[r²SCAN] In3Al2N5 (space group I-4m2, #119): cell volume (20 atoms) = 266.7 Å³
[PBE+D3] rock salt YN: volume of the conventional unit cell (8 atoms) = 115.4 Å³
[mBEEF] SrAgCu2 (space group R-3m): cell volume V (hexagonal axes) = 263.9 Å³, number of atoms in the cell = 12, volume per atom = 22.00 Å³
[r²SCAN0] Er3Al5O12 (space group Ia-3d, #230): unit cell volume (160 atoms) = 1672 Å³, volume per atom = 10.45 Å³
[SOGGA11] In2GaAlAs2P2 (space group Cm, #8): volume of the conventional unit cell = 389.9 Å³, number of formula units Z = 2, volume per atom = 24.37 Å³
[PET-OMat-S (machine-learned potential)] MoNiGe (space group Pnma): cell volume V (12 atoms) = 163.5 Å³
[r²SCAN] cotunnite-type PbBr2 (space group Pnma): unit cell volume = 378.7 Å³, number of atoms in the cell = 12
[PBEsol] Fe2Ni3Pd4 (space group C2/m): unit cell volume (Z = 2) = 227.5 Å³
[r²SCAN+rVV10] SnS4 (space group P-1, #2): unit cell volume (15 atoms) = 371.1 Å³
[HSE06+D3] Cs2CdTe2 (space group Ibam, #72): volume of the conventional unit cell (20 atoms) = 856.0 Å³
[r²SCAN] MgNi2Ge (space group P63/mmc, #194): volume of the unit cell (Z = 2) = 109.9 Å³, volume per atom = 13.74 Å³
[r²SCAN] LiTl2CrF6 (space group P-3m1, #164): volume of the unit cell (30 atoms) = 421.8 Å³
[PET-OMAD-S (machine-learned potential)] Cs2SnI6 double perovskite: unit cell volume = 1534 Å³, number of formula units Z = 4
[r²SCAN] Ni3Sn (space group Pmmn, #59): unit cell volume = 100.5 Å³, number of atoms in the cell = 8
[r²SCAN+rVV10] K3TaSeS3 (space group R3m, #160): conventional cell volume (hexagonal axes) = 692.2 Å³, number of formula units Z = 3, volume per atom = 28.84 Å³
[LDA] CSi3 (space group C2/m, #12): unit cell volume (Z = 4) = 234.4 Å³
[r²SCAN] NiMo3S4 (space group P-1, #2): volume of the unit cell = 268.0 Å³, number of atoms in the cell = 16
[TPSS] rock salt YSb: conventional cell volume = 237.5 Å³, number of atoms in the cell = 8
[HSE06] LaYMn2Ru2P4 (space group C222): unit cell volume = 309.8 Å³, number of formula units Z = 2, volume per atom = 15.49 Å³
[r²SCAN+rVV10] C15H6CuN7S (space group Pmn21, #31): cell volume V = 723.6 Å³, number of formula units Z = 2
[r²SCAN] VS (space group P-6m2, #187): unit-cell volume (2 atoms) = 26.26 Å³
[r²SCAN+rVV10] ThI3Cl (space group P41, #76): cell volume V = 721.0 Å³, number of formula units Z = 4
[optB88-vdW] 1T-SnSe2 (space group P-3m1): cell volume V (3 atoms) = 82.09 Å³
[vdW-DF2] Hf4N4At3Br (space group Fmm2): volume of the conventional unit cell (Z = 4) = 1267 Å³